We ran r2SCAN+rVV10 on ZrNBr (R-3m) and found that its mean electron mass is 0.81 m_e.